(130)-oriented BaAc2O4 surface in Cmcm by RPBE -> adsorption energy of C by RPBE 4.54 eV
Ni3P2 in C2/m by RPBE -> adsorption energy of C by RPBE 3.177 eV, adsorption energy of CH3 by RPBE 0.71 eV, adsorption energy of C less that of CH3 by RPBE 2.47 eV